DFT results

CsLiHgTe₂ in I-4m2, tetragonal, F_Te, at the defect's most favorable μ limit
functional: r²SCAN+rVV10 with HSE06 band edges
remark: further charges may be stable
defect formation energy at mid-gap: 1.47 eV

cubic diamond (C), Te_C, at the defect's most favorable μ limit
functional: r²SCAN with HSE06 band edges
defect formation energy at mid-gap: 18.69 eV

stibnite Sb2S3 in Pnma, Sb vacancy, site 4c at 0.03 0.25 0.17, in the growth that favours it most
functional: r²SCAN+rVV10 with HSE06 band edges
defect formation energy at mid-gap: 0.39 eV

ordered CdSe₀.₅S₀.₅ in P3m1, trigonal, V_Cd, Wyckoff 1b, x = 1/3, y = 2/3, z = 0.48, at the chemical potential limit most favourable to the defect
functional: r²SCAN+rVV10 with HSE06 band edges
remark: further charges may be stable
defect formation energy at mid-gap: 1.74 eV